DFT results

* ZrTi<sub>5</sub>N<sub>6</sub> (C2/m): DFT (PBE) unit-cell volume 242.3 Å³, number of atoms in the cell 24
* NiZr4S8 (F-43m): DFT (r2SCAN) unit-cell volume (Z = 4) 1109 Å³
* ZrMnP2S (I4/mmm): r2SCAN+rVV10 unit-cell volume (Z = 4) 324.0 Å³
* zinc-blende SiGe: GFN1-xTB (tight binding) unit-cell volume 185.1 Å³, number of formula units Z 4
* ordered Mg<sub>0.5</sub>Cd<sub>0.5</sub>S (P4/mmm): hybrid DFT (HSE06) unit-cell volume (4 atoms) 76.34 Å³
* carbon (C) (Immm): HSE06+D3 unit-cell volume 1234 Å³, number of atoms in the cell 120
* AuInSe<sub>2</sub> (P1): DFT (r2SCAN) unit-cell volume 219.7 Å³, number of atoms in the cell 8
* sodium hydrogen selenide (NaHSe) (R-3m): MACE-MPA-0 (machine-learned potential) unit-cell volume (hexagonal axes) 364.9 Å³, number of formula units Z 6